{"compound": "monoclinic BiRuS", "space_group": "P2_1/c", "method": "r2SCAN", "mean longitudinal polar phonon [meV]": 28}